First-principles data

According to the study of a defect in HSE06 (with r2SCAN's lattice and size correction), a V_O center in triclinic Hf7SnO16 (P1) has a HSE06 donor charge transition level below the conduction band minimum of 2.33 eV and a ΔE between deepest V_anion level and nearest band edge (HSE06) of 2.33 eV. According to the study of a defect in HSE06 (with r2SCAN's lattice and size correction), V on Zr's site in Hf3ZrO8 (P-1) has a HSE06 donor charge transition level below the conduction band minimum of 4.03 eV, an acceptor transition level of the defect above the valence band maximum (HSE06) of 2.33 eV and a HSE06 depth of the defect's deepest level from the nearer band edge of 2.33 eV. At the the study of a defect in HSE06 (on r2SCAN's structures) level, an Al_Ti center in triclinic SrPb2NdGaTi3O12 (P1) (remark: 4f levels left out) shows a HSE06 donor charge transition level below the conduction band minimum of 3.40 eV, an acceptor transition level of the defect above the valence band maximum (HSE06) of 0.42 eV and a HSE06 depth of the defect's deepest level from the nearer band edge of 0.42 eV. According to the study of a defect in HSE06 (on r2SCAN+rVV10's structures), a V_F center in tetragonal PrSeF (P4/nmm) (remark: 4f levels left out) has a HSE06 donor charge transition level below the conduction band minimum of 0.08 eV and a ΔE between deepest V_anion level and nearest band edge (HSE06) of 0.08 eV. At the the study of a defect in HSE06 (with r2SCAN's lattice and size correction) level, a Ru_Al center in trigonal Al2WO6 (P-31m) shows a HSE06 donor charge transition level below the conduction band minimum of 1.82 eV, an acceptor transition level of the defect above the valence band maximum (HSE06) of 2.81 eV and a HSE06 depth of the defect's deepest level from the nearer band edge of 1.82 eV.